Computed values

LiGaAlSnSb (space group R3m) was studied in r2SCAN+rVV10, where its unit cell volume (hexagonal axes) equals 367.3 Å³, its number of formula units Z equals 3 and its volume per atom equals 24.49 Å³.